## Zr₃RhGa₃Ge₂ (P-62m)
r²SCAN results
E_hull: 101 meV per atom
E_coh: 4.99 eV per atom
electronic DOS g(EF): 0.58 per eV per atom
band value of the electronic specific heat coefficient: 12.24 mJ/(mol K²)
ρ_calc: 7.83 g/cm³

## Ba₄Au₃Si₂₀ (Pm-3n)
r²SCAN results
E_hull: 0.0 meV per atom
E_coh: 4.46 eV per atom
electronic DOS g(EF): 0.36 per eV per atom
band value of the electronic specific heat coefficient: 22.9 mJ/(mol K²)
ρ_calc: 4.94 g/cm³
formation energy with SOC: -0.335 eV per atom

## PdAuTe₃ (P2₁/m)
r2SCAN+rVV10 results
E_hull: 112 meV per atom
E_coh: 3.28 eV per atom
electronic DOS g(EF): 0.35 per eV per atom
band value of the electronic specific heat coefficient: 4.10 mJ/(mol K²)
ρ_calc: 8.73 g/cm³
formation energy with SOC: -0.125 eV per atom

## LaAgAu (Immm)
r²SCAN results
E_hull: 25 meV per atom
E_coh: 4.02 eV per atom
electronic DOS g(EF): 0.74 per eV per atom
band value of the electronic specific heat coefficient: 5.25 mJ/(mol K²)
ρ_calc: 10.04 g/cm³
formation energy with SOC: -0.623 eV per atom

## Sc₂CuAl₃ (R-3m)
r²SCAN results
E_hull: 0.0 meV per atom
E_coh: 4.31 eV per atom
electronic DOS g(EF): 0.66 per eV per atom
band value of the electronic specific heat coefficient: 9.42 mJ/(mol K²)
ρ_calc: 3.81 g/cm³

## Mg2IrIn (P63/mmc)
r²SCAN results
E_hull: 0.0 meV per atom
E_coh: 3.61 eV per atom
electronic DOS g(EF): 0.45 per eV per atom
band value of the electronic specific heat coefficient: 4.24 mJ/(mol K²)
ρ_calc: 7.70 g/cm³
formation energy with SOC: -0.371 eV per atom

## GdCo₄B (P6/mmm)
r²SCAN results
E_hull: 44 meV per atom
E_coh: 5.05 eV per atom
electronic DOS g(EF): 0.57 per eV per atom
band value of the electronic specific heat coefficient: 8.04 mJ/(mol K²)
ρ_calc: 8.99 g/cm³

## Sr₂Mo₃As₃ (P-6m2)
r²SCAN results
E_hull: 0.0 meV per atom
E_coh: 4.41 eV per atom
electronic DOS g(EF): 0.12 per eV per atom
band value of the electronic specific heat coefficient: 2.32 mJ/(mol K²)
ρ_calc: 6.31 g/cm³

## ScRu₃Ga₂ (P-3m1)
r²SCAN results
E_hull: 0.0 meV per atom
E_coh: 5.25 eV per atom
electronic DOS g(EF): 0.69 per eV per atom
band value of the electronic specific heat coefficient: 9.84 mJ/(mol K²)
ρ_calc: 9.41 g/cm³

## Hf₃GaC₂ (P6₃/mmc)
r²SCAN results
E_hull: 0.0 meV per atom
E_coh: 7.15 eV per atom
electronic DOS g(EF): 0.20 per eV per atom
band value of the electronic specific heat coefficient: 2.82 mJ/(mol K²)
ρ_calc: 11.61 g/cm³
formation energy with SOC: -0.955 eV per atom

## MgHfAuIn (P4mm)
r²SCAN results
E_hull: 66 meV per atom
E_coh: 3.86 eV per atom
electronic DOS g(EF): 0.47 per eV per atom
band value of the electronic specific heat coefficient: 4.40 mJ/(mol K²)
ρ_calc: 10.65 g/cm³
formation energy with SOC: -0.394 eV per atom

## BiCuNiO₄ (Imma)
r2SCAN+U results
E_hull: 137 meV per atom
electronic DOS g(EF): 0.08 per eV per atom
band value of the electronic specific heat coefficient: 1.33 mJ/(mol K²)
ρ_calc: 7.63 g/cm³
formation energy with SOC: -0.897 eV per atom